At the hybrid DFT (HSE06) level, VCrW [Fmm2] shows a cell volume (12 atoms) of 159.6 Å³ and a volume per atom of 13.30 Å³. At the DFT (r2SCAN) level, Mg2Os2P [P4/mbm] shows a cell volume of 160.6 Å³ and a number of formula units Z of 2. At the hybrid DFT (HSE06) level, Mn5O8 [C2/m] shows a cell volume (Z = 2) of 270.9 Å³ and a volume per atom of 10.42 Å³. According to rev-vdW-DF2, trigonal W3TaSe7Te [P3m1, trigonal] has a cell volume of 263.0 Å³ and a number of formula units Z of 1. At the DFT (r2SCAN) level, orthorhombic HfCuCsSe2S [Cmcm, orthorhombic] shows a cell volume of 612.2 Å³ and a number of formula units Z of 4. According to DFT-PBE, trigonal Pb2CdSr3 [P-3m1, trigonal] has a cell volume (6 atoms) of 207.5 Å³. According to DFT (LDA), tetragonal Cu5YTe [P4/mmm, tetragonal] has a cell volume (Z = 1) of 114.8 Å³. At the PET-OMat-S (machine-learned potential) level, Ga3AlPAs3 [Cm] shows a cell volume of 367.7 Å³, a number of formula units Z of 2 and a volume per atom of 22.98 Å³. According to r²SCAN+rVV10, orthorhombic S4Cl [Imm2, orthorhombic] has a cell volume of 524.0 Å³ and a number of formula units Z of 4. According to DFT (r2SCAN), monoclinic Ca2P2S6 [C2/m, monoclinic] has a cell volume (Z = 2) of 507.8 Å³. According to r²SCAN+rVV10, monoclinic BiCsSe2 [P21/c, monoclinic] has a cell volume (Z = 4) of 583.2 Å³. At the DFT (r2SCAN) level, tetragonal CrKTe [P4/nmm, tetragonal] shows a cell volume (6 atoms) of 177.2 Å³. According to r²SCAN+SOC, tetragonal Sn2Sc2Y2N [I4/mmm, tetragonal] has a cell volume of 311.6 Å³, a number of atoms in the cell of 14 and a volume per atom of 22.26 Å³. At the hybrid DFT (HSE06) level, monoclinic Zr3CaSrO8 [Cm, monoclinic] shows a cell volume of 384.6 Å³ and a number of formula units Z of 2. According to r²SCAN+D3(BJ), Zr3S3Se2Te [Cm] has a cell volume (Z = 2) of 457.4 Å³. At the PBE+D3(BJ) level, monoclinic Nb2SnS6 [C2/m, monoclinic] shows a cell volume (Z = 2) of 352.5 Å³ and a volume per atom of 19.58 Å³. According to GAM, rhombohedral Al2Ga5As4Sb3 [R3m, rhombohedral] has a cell volume (hexagonal axes, Z = 3) of 1154 Å³. At the hybrid DFT (HSE06) level, hexagonal Cu2Rb2SeTe [P-6m2, hexagonal] shows a cell volume of 176.8 Å³, a number of formula units Z of 1 and a volume per atom of 29.47 Å³. According to DFT-PBEsol, orthorhombic AgNiRhRu [Cmm2, orthorhombic] has a cell volume of 109.7 Å³ and a number of formula units Z of 2. According to DFT (r2SCAN), MAX-phase V2GeC has a cell volume of 93.84 Å³ and a number of atoms in the cell of 8. According to DFT (r2SCAN), orthorhombic AlTi [Pmma, orthorhombic] has a cell volume of 130.0 Å³, a number of atoms in the cell of 8 and a volume per atom of 16.24 Å³. According to r²SCAN+rVV10, monoclinic TlKO [C2/m, monoclinic] has a cell volume of 272.4 Å³ and a number of atoms in the cell of 12. According to optB86b-vdW, PbCl2-type BaI2 has a cell volume (12 atoms) of 494.8 Å³. At the r²SCAN+U level, monoclinic FeB2O4 [C2, monoclinic] shows a cell volume (14 atoms) of 119.7 Å³ and a volume per atom of 8.550 Å³.